| formula | symmetry | functional | highest mode slope [cm-1/GPa] | highest mode Gruneisen parameter | least Gruneisen parameter of modes from 50 cm-1 | bulk modulus [GPa] |
|---|---|---|---|---|---|---|
| IrTi | P4/mmm | r2SCAN meta-GGA | 2.6 | 3.25 | 2.92 | 245 |
| C6H8MnO4S2 | P21212 | r²SCAN+rVV10 | 9.4 | 0.06 | -0.04 | 21 |